{"formula": "CaSnN2", "sg": "R-3m", "case": "carriers: electrons", "xc": "PBEsol, with the gap widened to HSE06's", "electronic dielectric constant with a scissor shift to the HSE06 band gap": 6.4, "static permittivity εs (HSE06-corrected band gap)": 22.2}
{"formula": "1T-SnSe2", "xc": "PBEsol, with the gap widened to HSE06's", "electronic dielectric constant with a scissor shift to the HSE06 band gap": 9.7, "static permittivity εs (HSE06-corrected band gap)": 17.7}